{"formula": "ScAu4", "sg": "I4/m", "case": "+1.6% uniaxial strain along [110]", "xc": "HSE06", "lowest optical phonon at the zone centre (negative if imaginary) [cm⁻¹]": 73.14}
{"formula": "W2P3", "sg": "P-6m2", "xc": "PBEsol", "lowest optical phonon at the zone centre (negative if imaginary) [cm⁻¹]": 112.0}